crystal & space group & method & result \\
\hline
ScEu2SbO6 & No. 12 & r²SCAN & unit cell volume (Z = 2) 259.8 Å³ \\
Ga9Hf2Sc & No. 123 & r²SCAN & unit cell volume 201.4 Å³; number of formula units Z 1; volume per atom 16.78 Å³ \\
II-Nb2Ni4O9 & - & r2SCAN+U & unit cell volume (60 atoms) 636.0 Å³ \\
PdBaC2 & No. 129 & r²SCAN & unit cell volume 181.0 Å³; number of formula units Z 2; volume per atom 22.63 Å³ \\
SnBeF4 & No. 20 & r²SCAN & unit cell volume (24 atoms) 356.4 Å³; volume per atom 14.85 Å³ \\
Hg3CdS2Te2 & No. 160 & GGA-PBEsol & unit cell volume (hexagonal axes) 715.0 Å³; number of atoms in the cell 24 \\
Hg3Cd3S2Se4 & No. 156 & r²SCAN & unit cell volume 337.5 Å³; number of formula units Z 1 \\
Bi2Y6TeSe3 & No. 12 & r2SCAN+rVV10 & unit cell volume 645.1 Å³; number of formula units Z 2 \\
SnCa2N2 & No. 64 & r²SCAN & unit cell volume (Z = 8) 684.8 Å³; volume per atom 17.12 Å³ \\
Cu4BaLi5 & No. 183 & r²SCAN & unit cell volume (10 atoms) 205.1 Å³ \\
BaSr2Ta2Si2N8 & Pca21 & r²SCAN & unit cell volume (Z = 4) 970.2 Å³ \\
Rb2TlPO4 & Imm2 & r²SCAN & unit cell volume 302.2 Å³; number of atoms in the cell 16 \\